Computed values

DFT (r2SCAN) predicts that CrRh2Sn (I4/mmm) has a d ln M/d ln V of 0.85 and a bulk modulus of elasticity of 187 GPa.